Computed values

TiNbTc2 (Fm-3m), (110) surface by DFT-r2SCAN → r²SCAN adsorption energy of F -2.079 eV
Sc2Cu17 (R-3m) by DFT-r2SCAN (remark: −1.92 eV on another face) → r²SCAN adsorption energy of F -2.638 eV